DFT-r2SCAN predicts that intermetallic CuAg7 (R-3m, no. 166) has an unscreened Drude plasma frequency ħω_p of 9.07 eV, an unscreened plasma energy (minimum over polarisation directions) of 8.92 eV, a lowest plasmon frequency of 7.16 eV, a −Re(ε)/Im(ε) at a wavelength of 633 nm of 10, an absorptance averaged over the solar spectrum in the opaque limit of 10 % and a visible light transmittance of a 10 nm film of 58 %. r2SCAN+U predicts that SrVF5 (strontium vanadium fluoride) (P21/c, no. 14) has a bulk-to-shear modulus ratio of 2.10, a longitudinal speed of sound of 5.05 km s⁻¹, a shear-wave speed c_s of 2.72 km s⁻¹, a Debye-averaged speed of sound of 3.04 km s⁻¹, a T_Debye of 381 K and a theoretical minimum κ_L of 1.0 W/m-K. r2SCAN+rVV10 predicts that Ba2ZnSbAs (P21/m, no. 11) has an energy above the convex hull of 38 meV/atom, an atomisation energy per atom of 3.48 eV per atom, a density of 5.16 g/cc and a formation energy per atom including spin-orbit coupling of -1.087 eV per atom. r2SCAN with HSE06's shift gives Y2O3-doped HfO2 glass (19.8 mol% Y2O3) (remark: a learned potential made the glass) a calculated Tauc optical gap of 5.451 eV and an index of refraction at 633 nm of 2.062. DFT-r2SCAN predicts that Mn2NiGaN (manganese nickel gallium nitride) (P4/mmm, no. 123) has a formation energy from the elements of -0.4 eV per atom. DFT-r2SCAN gives intermetallic Ti3MnCu2Al3 (P-62m, no. 189) a real part ε_1 of the complex permittivity for 633 nm light of -3.0 and an optical dielectric constant (imaginary part, 633 nm) of 30. DFT-r2SCAN predicts that Cd2Zn2SeTe3 (Pmm2, no. 25) has a lowest optical-branch frequency at the BZ center (negative for an imaginary mode) of 39.41 cm⁻¹, a lattice thermal conductivity at 300 K, averaged over x, y and z of 5.247 W/m-K and a direction-averaged lattice contribution to the thermal conductivity at 300 K with every element isotopically pure of 5.345 W/m-K. r2SCAN+U+rVV10 predicts that TiBr2F (Immm, no. 71) has an electric field gradient V_zz at Ti of 5.06 ×10²¹ V/m², an asymmetry parameter η of the Ti EFG tensor of 0.04, a magnitude of the Ti quadrupole coupling constant of 30.2 MHz, a highest pure quadrupole resonance frequency of titanium of 6.48 MHz, an electric field gradient V_zz at Br of -14.2 ×10²¹ V/m² and an asymmetry parameter η of the Br EFG tensor of 0.30. r2SCAN+rVV10 predicts that C14H15ClHg2I2N2OS (P-1, no. 2) has a N 2p orbital occupancy per atom of 3.6, an occupied N 2p band centre relative to the VBM of -4.50 eV, a H 1s orbital occupancy per atom of 0.7, an occupied H 1s band centre relative to the VBM of -5.71 eV, a Hg 5d orbital occupancy per atom of 9.9 and an occupied Hg 5d band centre relative to the VBM of -5.75 eV. DFT-r2SCAN gives a neutral nickel-site vacancy (V_Ni) in intermetallic TiNiPd2 (Cmcm, no. 63) (Ni-rich) a formation energy of 1.8 eV. r2SCAN+rVV10 predicts that Tb(10-10)/Ga(001) has a separation work of 2.54 J m⁻², a smallest cross-interface atomic separation of 2.83 Å and a V_CPD of -0.801 eV. DFT-r2SCAN gives KNa3Ag2P2 (potassium sodium silver phosphide) (Pm, no. 6) a m*_DOS (electrons) of 0.35 m₀, a conduction-band effective DOS at 300 K of 5.3e+18 cm⁻³, an energy separation to the next conduction band of 0.46 eV, an effective mass (holes) of 1.0 m₀, a hole density-of-states effective mass of 1.4 m₀ and an effective density of states in the valence band at 300 K of 4.3e+19 cm⁻³. DFT-r2SCAN predicts that Ga on Hf's site next to Y on Hf's site in HfZrO4 (Pc) (an ordered alloy) (remark: the host may rearrange around Ga_Hf–Y_Hf(0)) has an acceptor ionization energy (0/-) of -0.07 eV. DFT-HSE06 predicts that the (01-1) surface of CuWO4 (P-1) (ending in O over Cu, from the bulk band edges) has a VBM depth below vacuum of 7.6 eV. r2SCAN+rVV10 with HSE06 band edges predicts that Cmce Bi2TeO6(010) on P21/m ZrS3(001) has a valence band offset ΔE_v (positive if lower in ZrS3) of -0.81 eV and a conduction band offset ΔE_c (positive if lower in ZrS3) of 0.19 eV. DFT-r2SCAN gives pyrope (Mg3Al2Si3O12) (at 300 K) a C_V of 2.89 MJ/(m³ K) and a cubic-to-harmonic force ratio in percent at classical thermal displacements of 12.